Simulation summary

SnCdO2 [P4mm, No. 99] was studied in PBE+D3(BJ), where its unit cell volume (4 atoms) equals 68.07 Å³.